## HgBaBi (space group P-6m2)
LDA results
unit-cell volume (Z = 1): 100.7 Å³

## Rb$_4$OBr$_2$ (space group I4/mmm)
PBEsol results
unit-cell volume (Z = 2): 498.0 Å³

## calcium selenogallate (space group I$\bar{4}$)
PET-OMAD-S (machine-learned potential) results
unit-cell volume: 356.1 Å³
number of formula units Z: 2

## Li$_3$PaPu$_2$Te$_6$ (space group C2/m)
r²SCAN+rVV10 results
unit-cell volume: 714.2 Å³
number of atoms in the cell: 24

## MgCdTe2 (space group R3m)
PET-OMat-S (machine-learned potential) results
unit-cell volume (hexagonal axes, 12 atoms): 425.1 Å³
volume per atom: 35.43 Å³

## CuAgSi$_4$N$_6$ (space group P$\bar{6}$m2)
rev-vdW-DF2 results
unit-cell volume (24 atoms): 261.1 Å³

## body-centered cubic vanadium metal
rSCAN results
unit-cell volume (2 atoms): 26.44 Å³
volume per atom: 13.22 Å³

## rocksalt germanium(II) selenide
PBEsol results
unit-cell volume: 171.7 Å³
number of formula units Z: 4

## Nd$_2$ZnO$_4$ (space group Pmm2)
r²SCAN results
unit-cell volume: 99.75 Å³
number of atoms in the cell: 7

## Ir$_3$CuAl$_4$ (space group P4/mmm)
PBEsol results
unit-cell volume (Z = 1): 106.3 Å³

## LaIrSn3 (space group I4mm)
LDA results
unit-cell volume (Z = 2): 241.9 Å³

## Ta5Ge3 (space group I4/mcm)
revPBE results
unit-cell volume (32 atoms): 544.0 Å³

## PbMoSe$_3$Te (space group Pm)
rev-vdW-DF2 results
unit-cell volume: 154.5 Å³
number of formula units Z: 1

## Cd6SSeTe4 (space group P3m1)
PET-MAD-S 1.6 (machine-learned potential) results
unit-cell volume: 388.1 Å³
number of formula units Z: 1

## Sn$_5$Ge$_2$C$_3$ (space group R3m)
r²SCAN results
unit-cell volume (hexagonal axes, Z = 3): 641.8 Å³

## RbGd$_3$O$_4$F$_2$ (space group P$\bar{3}$)
r²SCAN+rVV10 results
unit-cell volume (30 atoms): 476.7 Å³

## IrPtCuGa (space group F$\bar{4}$3m)
r²SCAN results
unit-cell volume (Z = 4): 217.1 Å³

## Hf2Ru3Sn (space group P-3m1)
PBEsol results
unit-cell volume: 97.85 Å³
number of atoms in the cell: 6

## Rh$_2$FeGa (space group P2$_1$)
r²SCAN results
unit-cell volume: 110.6 Å³
number of atoms in the cell: 8

## SrTh$_3$Bi$_4$ (space group Cmmm)
r²SCAN+rVV10 results
unit-cell volume (16 atoms): 555.2 Å³
volume per atom: 34.70 Å³

## ZrNi$_2$Al (space group P6$_3$/mmc)
r²SCAN results
unit-cell volume: 115.8 Å³
number of atoms in the cell: 8
volume per atom: 14.47 Å³

## CsCu2Cl2I (space group P21/m)
HSE06 results
unit-cell volume (Z = 2): 370.6 Å³

## CuS4O13 (space group P21/c)
r²SCAN+U+rVV10 results
unit-cell volume: 938.2 Å³
number of formula units Z: 4
volume per atom: 13.03 Å³

## InGaS$_3$ (space group Cc)
PET-OMAD-S (machine-learned potential) results
unit-cell volume (Z = 4): 475.8 Å³